Calculated properties

| crystal | symmetry | theory | remark | result |
|---|---|---|---|---|
| rutile IrO₂ | - | r²SCAN+D3(BJ) | - | conventional cell volume (6 atoms) 63.28 Å³ |
| Fe₂Mn₇ | #189 | GGA-PBEsol | - | conventional cell volume (9 atoms) 92.21 Å³ |
| Te₅S | #1 | HSE06+D3(BJ) | - | conventional cell volume 179.9 Å³; number of formula units Z 1 |
| TaRhCuGa | #216 | SevenNet-l3i5+D3(BJ) (machine-learned potential) | - | conventional cell volume (Z = 4) 225.9 Å³; volume per atom 14.12 Å³ |
| In₇As₃Sb₄ | #146 | PET-MAD-S 1.6 (machine-learned potential) | - | conventional cell volume (hexagonal axes) 1343 Å³; number of formula units Z 3 |
| Y2GaAl | P21/m | r²SCAN | - | conventional cell volume 197.4 Å³; number of formula units Z 2; volume per atom 24.67 Å³ |
| GdFeTeO6 | P-31c | r²SCAN+U | - | conventional cell volume 229.7 Å³; number of formula units Z 2; volume per atom 12.76 Å³ |
| Hf2NbC2N | Imm2 | HSE | - | conventional cell volume (Z = 2) 140.6 Å³ |
| defect chalcopyrite CdAl₂Te₄ | - | r²SCAN+rVV10 | - | conventional cell volume 451.8 Å³; number of atoms in the cell 14 |
| MoRu₃ | #221 | r²SCAN | - | conventional cell volume (Z = 1) 56.04 Å³; volume per atom 14.01 Å³ |
| TaNi2Si2 | I4/mmm | HSE12s | - | conventional cell volume 124.9 Å³; number of formula units Z 2 |
| LaRh₃B₂ | #191 | GGA-PBE | - | conventional cell volume 82.98 Å³; number of formula units Z 1 |
| MgAl₂SnO₆ | #146 | GGA-PBEsol | - | conventional cell volume (hexagonal axes) 293.0 Å³; number of formula units Z 3 |
| HfTiSi₈C₁₀ | #8 | MACE-MPA-0 (machine-learned potential) | - | conventional cell volume 452.1 Å³; number of formula units Z 2 |
| Li₂BaCaH₆ | #8 | GGA-PBEsol | - | conventional cell volume (20 atoms) 217.6 Å³; volume per atom 10.88 Å³ |
| VTa₂Mo | #123 | GGA-PBEsol | - | conventional cell volume 63.33 Å³; number of formula units Z 1 |
| AgInI₄ | #82 | PBEsol+D3 | - | conventional cell volume 441.2 Å³; number of atoms in the cell 12; volume per atom 36.77 Å³ |
| LaRh2Ga | R-3m | r²SCAN | - | conventional cell volume (hexagonal axes, 12 atoms) 235.6 Å³; volume per atom 19.63 Å³ |
| MgHfSb | #69 | PET-OMat-S (machine-learned potential) | - | conventional cell volume 557.0 Å³; number of formula units Z 8 |
| Co₂Rh₃Al₃ | #123 | r²SCAN | - | conventional cell volume (8 atoms) 102.9 Å³ |
| Au2CuSbSe4 | I-42m | vdW-DF2 | - | conventional cell volume 471.3 Å³; number of formula units Z 2 |
| Sc₃Se₂S | #71 | MS0 | - | conventional cell volume 237.3 Å³; number of formula units Z 2 |
| L12 ZrIr₃ | #221 | GGA-PBE | - | conventional cell volume 62.88 Å³; number of atoms in the cell 4; volume per atom 15.72 Å³ |
| CsCdBiBr6 | P-31c | GGA-PBEsol | - | conventional cell volume 729.8 Å³; number of formula units Z 2 |
| ScRhSi | #189 | GGA-PBEsol | - | conventional cell volume 138.3 Å³; number of atoms in the cell 9; volume per atom 15.37 Å³ |
| Ta2NbCN2 | Pm | PET-MAD-S 1.6 (machine-learned potential) | - | conventional cell volume 70.33 Å³; number of formula units Z 1; volume per atom 11.72 Å³ |
| Y₂RuAg₂ | #139 | r²SCAN | - | conventional cell volume 205.9 Å³; number of atoms in the cell 10 |
| Ba₂CmTaO₆ | #148 | r²SCAN | - | conventional cell volume (hexagonal axes, 30 atoms) 471.0 Å³ |
| Na₃CrMo₂O₆ | #12 | r²SCAN | not the ground state | conventional cell volume 248.2 Å³; number of atoms in the cell 24; volume per atom 10.34 Å³ |
| MgZn₃Se₃Te | #156 | GGA-PBEsol | - | conventional cell volume 197.4 Å³; number of formula units Z 1 |
| Cr₂Ag₂SbS₆ | #12 | MACE-MPA-0 (machine-learned potential) | - | conventional cell volume (Z = 2) 500.0 Å³ |
| Cu₂InScO₄ | #164 | GGA-PBEsol | - | conventional cell volume (Z = 1) 104.8 Å³ |